Simulation summary

With r2SCAN meta-GGA, we obtain for NiPt3W in C2/c an ε″ (interband, 3 eV) of 26 and an ε″ (interband, 5 eV) of 8.5.
Calculations on layered CoLiO2 (calculated at 600 K) with r2SCAN+U yield an intragrain lattice thermal conductivity along a for a grain size of 100 nm of 14 W/m·K, a b-axis lattice thermal conductivity of a single 100 nm grain of 14 W/m·K and an intragranular κ_lat along the c axis (grain size 100 nm) of 2.9 W/m·K.
Calculations on (N2H6)Cl2 in Pa-3 with r2SCAN+rVV10 yield a minimum N–H interatomic distance of 1.05 Å and a minimum H–Cl interatomic distance of 2.04 Å.
Calculations on AlGa3SSe3 in P3m1 (biaxial ε_∥ = +1.5%, (0001) plane) with revM11 yield a calculated band-gap energy of 6.12 eV.